Within r2SCAN+rVV10, TaScCaN$_{3}$ (P3m1) is found to have an E$_{f}$ of -1.7 eV atom⁻¹.